First-principles data

Q: What does r²SCAN with HSE06 band edges give for C on O's site in Ba2Nb2O7 (space group Cmc21) (site 4a at 0 0.4 0.28) (remark: further charges may be stable)?
A: The unpaired electron number in the q = +4 state is 0.00, the unpaired electron number in the q = +3 state is 1, the unpaired electron number in the q = +2 state is 0.00 and the unpaired electron number in the q = -2 state is 0.00.

Q: What does r²SCAN with HSE06 band edges give for Ni at the Zn position in Zn₃SeS₂ (space group Cc) (4a (0.02, 0.41, 0.01))?
A: The unpaired electron number in the q = +1 state is 3, the unpaired electron number in the q = 0 state is 2 and the unpaired electron number in the q = -1 state is 1.

Task: estimate the r²SCAN with HSE06 band edges result for vanadium at the Co position in Co₃YO₆ (space group C2/m) (site multiplicity 4, Wyckoff letter h, frac. coords 0 0.17 0.5).
Answer: unpaired electron number in the q = +2 state 0.00, unpaired electron number in the q = +1 state 1, unpaired electron number in the q = 0 state 2, unpaired electron number in the q = -1 state 5 and unpaired electron number in the q = -3 state 5

Task: estimate the r²SCAN with HSE06 band edges result for Ni on Zn's site in AgZn2AlS4 (space group I-42m).
Answer: unpaired electron number in the q = +1 state 3, unpaired electron number in the q = 0 state 2 and unpaired electron number in the q = -1 state 1